First-principles data

MACE-MPA-0 (machine-learned potential) gives the neutral Mn vacancy (V_Mn) in MnRh₃Zn₄ in P4/mmm (32-atom cell, from the pure elements) an E_f of 0.37 eV. r²SCAN gives the neutral Al vacancy (V_Al) in D022 NbAl₃ (site 2b at 0 0 0.5, Al-rich) an E_f of 2.48 eV.